First-principles data

K2Na(BF4)3 (P21) was studied in r²SCAN+rVV10, where its cell volume equals 1045 Å³ and its number of atoms in the cell equals 72.
rocksalt LaAs was studied in PET-OMAD-S (machine-learned potential), where its cell volume equals 231.3 Å³, its number of formula units Z equals 4 and its volume per atom equals 28.91 Å³.